Calculated properties

At the DFT-PBEsol level, Co3B (space group Pnma) shows a unit-cell volume of 144.3 Å³, a number of atoms in the cell of 16 and a volume per atom of 9.016 Å³.

At the DFT (r2SCAN) level, NaMg2GaS4 (space group I-42m) shows a unit-cell volume (Z = 2) of 365.3 Å³ and a volume per atom of 22.83 Å³.

At the PET-OMAD-S (machine-learned potential) level, LaPtIn3 (space group I4mm) (remark: doubtful: it relaxed to a cell whose proportions differ from the given one's by over 8%) shows a unit-cell volume of 242.0 Å³, a number of formula units Z of 2 and a volume per atom of 24.20 Å³.

At the DFT-PBEsol level, Ta3W4Cr (space group P4/mmm) shows a unit-cell volume (Z = 1) of 126.3 Å³ and a volume per atom of 15.79 Å³.

At the DFT (r2SCAN) level, ThHg2Cd (space group Fm-3m) shows a unit-cell volume (Z = 4) of 392.5 Å³ and a volume per atom of 24.53 Å³.

According to r2SCAN+D3(BJ), C6H3F5O3Se (space group P-1) has a unit-cell volume (36 atoms) of 403.3 Å³ and a volume per atom of 11.20 Å³.

At the r2SCAN+rVV10 level, Rb3SbO3 (space group P213) shows a unit-cell volume (28 atoms) of 645.4 Å³ and a volume per atom of 23.05 Å³.

According to hybrid DFT (HSE06), Sc5Hf3As8 (space group R-3m) has a unit-cell volume (hexagonal axes, 48 atoms) of 960.7 Å³.

According to DFT (r2SCAN), MnZn12 (space group Im-3) has a unit-cell volume of 386.3 Å³, a number of formula units Z of 2 and a volume per atom of 14.86 Å³.

At the hybrid DFT (HSE06) level, Pb3SnS4 (space group C2/c) shows a unit-cell volume (32 atoms) of 833.7 Å³ and a volume per atom of 26.05 Å³.

According to hybrid DFT (HSE06), TiAgAl3 (space group P3m1) has a unit-cell volume (Z = 1) of 90.41 Å³.

According to PET-OMAD-S+D3(BJ) (machine-learned potential), SiGe5N8 (space group Pm) has a unit-cell volume of 166.3 Å³ and a number of formula units Z of 1.

According to DFT (r2SCAN), LiGa2O3(OH) (space group Pm) has a unit-cell volume of 72.08 Å³ and a number of formula units Z of 1.

At the r2SCAN+rVV10 level, BiZnF7 (space group Pmma) shows a unit-cell volume (Z = 2) of 275.2 Å³.

According to MACE-MPA-0 (machine-learned potential), Cd5S3Se2 (space group R3m) has a unit-cell volume (hexagonal axes, 30 atoms) of 835.0 Å³ and a volume per atom of 27.83 Å³.

At the DFT-PBEsol level, LaZn3Si2 (space group P6/mmm) shows a unit-cell volume of 105.8 Å³, a number of atoms in the cell of 6 and a volume per atom of 17.63 Å³.

According to DFT-PBE, Mg2HfGeO6 (space group R3) has a unit-cell volume (hexagonal axes) of 325.4 Å³, a number of atoms in the cell of 30 and a volume per atom of 10.85 Å³.

At the BLYP level, Rh7Li (space group Fm-3m) shows a unit-cell volume of 465.6 Å³ and a number of atoms in the cell of 32.

At the DFT (r2SCAN) level, Re2AlGaSi2 (space group I-4m2) shows a unit-cell volume of 650.5 Å³ and a number of formula units Z of 8.

According to SevenNet-l3i5 (machine-learned potential), Zn2SSe (space group P-4m2) has a unit-cell volume of 87.66 Å³ and a number of atoms in the cell of 4.

At the DFT (r2SCAN) level, NaCuGa2Te4 (space group I-42m) shows a unit-cell volume of 487.7 Å³ and a number of atoms in the cell of 16.

According to DFT (r2SCAN), CdScZrF9 (space group P3m1) has a unit-cell volume (Z = 1) of 217.7 Å³.

According to DFT-PBEsol, Ni2AgS4 (space group P2/m) has a unit-cell volume (14 atoms) of 231.5 Å³.

According to DFT-PBEsol, BaMgPH (space group P3m1) has a unit-cell volume (4 atoms) of 81.03 Å³.